{"compound": "ordered Hg0.75Cd0.25S", "space_group": "I-42m", "system": "mercury monovacancy, Wyckoff position 4d (0, 0.5, 0.25)", "method": "r2SCAN+rVV10 with HSE06 band edges", "remark": "further charges may be stable", "trap level E_t − E_v (4+/2+) [eV]": 0.20, "trap depth E_c − E_t (4+/2+) [eV]": 0.62, "trap level E_t − E_v (2+/0) [eV]": 0.39, "trap depth E_c − E_t (2+/0) [eV]": 0.43, "trap level E_t − E_v (0/2-) [eV]": 0.61, "trap depth E_c − E_t (0/2-) [eV]": 0.21}
{"compound": "TaON", "space_group": "C2/m", "system": "Ta vacancy, site 4i at 0.19 0 0.8", "method": "HSE06", "trap level E_t − E_v (1+/5-) [eV]": 2.19, "trap depth E_c − E_t (1+/5-) [eV]": 1.18}
{"compound": "PtSi64", "space_group": "R-3m", "system": "silver interstitial defect", "method": "a hydrogen-like model (on r2SCAN's band mass)", "remark": "a hydrogen-like estimate", "donor ionisation energy (E_C − E_D) [eV]": 0.03, "deepest defect energy level (above the VBM or below the CBM, whichever is closer) [eV]": 0.03}
{"compound": "Hf6PtSn2", "space_group": "P-62m", "method": "r²SCAN", "unscreened free-electron (Drude) plasma energy [eV]": 4.10, "minimum principal-axis bare plasma energy ħω_p,min [eV]": 2.02, "lowest plasmon frequency [eV]": 16.06, "opaque-surface solar absorptance α_sol [%]": 44, "light transmittance τ_v of a 10 nm layer [%]": 25, "spectral width of the hyperbolic regime [eV]": 0.00}
{"compound": "AgAuSe4", "space_group": "P21/m", "method": "r2SCAN+rVV10", "modulus of elasticity in shear [GPa]": 18.3, "Young's modulus [GPa]": 47.5, "Poisson's ratio ν": 0.29, "mass density [g/cm³]": 7.37, "bulk modulus (K) [GPa]": 34.3, "universal elastic anisotropy (A_U)": 2.5}
{"compound": "La2ZnCu", "space_group": "Amm2", "method": "PBEsol", "DOS within ~0.2 eV of E_F [states/eV per atom]": 1.127, "Fermi-surface average of v_F [10⁵ m/s]": 2.394, "Voigt–Reuss–Hill shear modulus [GPa]": 10.17, "VRH-averaged elastic modulus E [GPa]": 28.24, "intraband plasma frequency ω_p (isotropic average) [eV]": 3.442, "(ρλ)_avg over directions [10⁻¹⁶ Ω m²]": 14.29}
{"compound": "KNaNdTaO5", "space_group": "P4/nmm", "method": "r²SCAN", "remark": "without LO-TO splitting", "ω_max(Γ) [1/cm]": 823}
{"compound": "Pnma Ni2Si(101) on I4/mmm Ba4As2O(110)", "method": "r2SCAN+rVV10", "shortest interatomic distance across the interface [angstrom]": 2.33, "dipole potential step across the interface [eV]": 3.19}
{"compound": "Ca2Rh3IrAs4", "space_group": "P-4m2", "method": "r²SCAN", "remark": "metallic, and in good metals electrons carry most of the heat", "K/μ": 3.34, "longitudinal speed of sound [km/s]": 4.78, "transverse sound velocity [km/s]": 2.21, "Debye-averaged speed of sound [km/s]": 2.49, "Debye temperature T_D [K]": 284, "minimum lattice thermal conductivity [W/m·K]": 0.75}
{"compound": "Cs3Sb2(NO3)3F6", "space_group": "C2/c", "method": "r²SCAN", "principal component of the electric field gradient at the antimony site [×10²¹ V/m²]": -34.8, "EFG asymmetry (Sb)": 0.04, "abs(C_Q) for Sb [MHz]": 457, "highest nuclear quadrupole resonance frequency of antimony [MHz]": 137}
{"compound": "HfNbC2", "space_group": "P-6m2", "method": "rMS-RPBEl", "DOS within ~0.2 eV of E_F [states/eV per atom]": 0.266, "Fermi-surface average of v_F [10⁵ m/s]": 6.204}
{"compound": "CoTi4Te8", "space_group": "C2/m", "method": "r2SCAN+rVV10", "magnetization [T]": 0.063, "spin polarization at the Fermi level [%]": -5}
{"compound": "ScZrP2", "space_group": "R-3m", "system": "neutral scandium monovacancy, 52-atom host supercell", "method": "optB88-vdW", "DOS within ~0.4 eV of E_F [states/eV per atom]": 0.334}
{"compound": "orthorhombic Sb2Se3", "space_group": "Pnma", "system": "sodium-for-antimony substitution, Wyckoff site 4c, atomic coordinates 0.03, 0.25, 0.17", "method": "r2SCAN+rVV10 with HSE06 band edges", "remark": "further charges may be stable", "ZPL (e⁻ capture at q = 0) [eV]": 0.75, "classical electron capture barrier ΔE_b (initial charge 0) [eV]": 0.01}
{"compound": "Mg4NiO5", "space_group": "C2/m", "system": "T = 300 K", "method": "r2SCAN+U", "phonon thermal conductivity in the a direction inside one 100 nm grain [W/m·K]": 13, "lattice thermal conductivity along the b axis within a single 100 nm grain [W/m·K]": 18, "c-axis lattice thermal conductivity of a single 100 nm grain [W/m·K]": 12}
{"compound": "SrCuTeO6", "space_group": "P312", "method": "r²SCAN", "vib. free energy (50 K) [meV per atom]": 68, "vib. free energy (100 K) [meV per atom]": 66, "vib. free energy (200 K) [meV per atom]": 57, "vib. free energy (298 K) [meV per atom]": 40, "vib. free energy (600 K) [meV per atom]": -47, "vib. free energy (1000 K) [meV per atom]": -217}